Calculated properties

Compound; Space group; Theory; Calculated E_g^dir − E_g (TASK) [eV]
Rb2LiAlF6; R-3m; TASK; 0.00
SrAcInO4; C2/m; TASK; 0.00
YHfF7; Ama2; TASK; 0.00
ZrNF; P21/c; TASK; 0.43
Ba3CdOs2O9; P-3m1; TASK; 0.07
Ruddlesden-Popper SrLa2Al2O7; -; TASK; 0.29
LiLaSi2O6; C2/c; TASK; 0.03
Lu2CI2; P-3m1; TASK; 0.65